TlAcCl4 (#62) / r2SCAN+rVV10 / calculated lowest direct bandgap including spin-orbit interaction: 3.86 eV